Simulation summary

With r²SCANh, we obtain for trigonal Sr₈Pt₇SnTe₈O₄₈ in P312 a unit-cell volume of 1018 Å³ and a number of formula units Z of 1. With rigid-ion Morse (force field), we obtain for scrutinyite-type SnO₂ a cell volume (Z = 4) of 142.2 Å³ and a volume per atom of 11.85 Å³.